Compound; Space group; Case; Method; 4-phonon scattering normalised by total scattering for heat-transporting modes at room temperature (phonon Boltzmann equation, MLFF) [%]; Cutoff MFP giving half of the total lattice thermal conductivity at room temperature by the BTE with a machine-learned force field [nm]; Lattice thermal conductivity κ_a at room temperature (Boltzmann transport, ML potential) [W/m-K]; Lattice thermal conductivity along the b axis at room temperature from the Boltzmann transport equation with a machine-learning potential [W/m-K]; κ_ph ∥ c (300 K, BTE, ML potential) [W/m-K]
BeInAsTe; P3m1; temperature: 300; Boltzmann equation in PET-MAD, on a structure that the potential relaxed and DFT didn't; 12.4; 165.7; 16.53; 16.53; 11.24